| formula | space group | case | method | remark | result |
|---|---|---|---|---|---|
| TlP5 | Pmc21 | - | r2SCAN with spin–orbit coupling | The undoped crystal's own electrons and holes change the coefficient by 10 μV/K or more up to 10¹⁸ per cm³ at 900 K, and the second set's often at heavier doping and lower temperature too. Those values hang on the gap, and on giving electrons and holes the same relaxation time. r2SCAN usually makes a gap too narrow. HSE06 gives these bands a gap of 1.67 eV | Seebeck coefficient along a at zero doping and T = 900 K 329 μV/K; undoped b-axis Seebeck coefficient at 900 K -319 μV/K; intrinsic S_cc(900 K) -693 μV/K |
| τ-boride Hf2Co21B6 | - | - | DFT (r2SCAN) | - | d(log moment)/d(log volume) 1.34; incompressibility K 222 GPa |
| rhombohedral Na2Pb(BO3)2 | R-3 | - | DFT (r2SCAN) | - | formation energy from the elements -2.0 eV atom⁻¹ |
| monoclinic Sc5As2Te4 | P2/m | spin-orbit: if heavy | the Boltzmann equation for a metal (r2SCAN, scaled by Ziman's formula, with PBEsol's spin-orbit correction) | - | ρ_ph(77 K) from Ziman's formula (r2SCAN, with any SOC correction) 4.63 μΩ cm |
| orthorhombic Nb2Al3 | Fdd2 | - | SOGGA | - | computed energy band gap 0.0 eV |
| triclinic ZnSbF6 | P-1 | no spin | r2SCAN+U+rVV10 | - | atomic volume 13 Å³/atom |
| monoclinic CePaV2O8 | C2 | - | r2SCAN+U shifted to the HSE06 gap | - | long-wavelength index of refraction 2.61; optical dielectric constant 6.81; index of refraction at 589 nm 2.44; long-wavelength birefringence 0.133; Δn at 589 nm 0.732; photon energy at which the direct absorption coefficient reaches 1 μm⁻¹ 1.52 eV |
| cubic zinc fluorotitanate | Fm-3m | - | DFT-PBEsol | - | Poisson's ratio (Hill) 0.332; polycrystalline longitudinal sound velocity 6.548 km s⁻¹; polycrystalline shear wave velocity 3.285 km s⁻¹; Debye temperature (elastic) 448.8 K |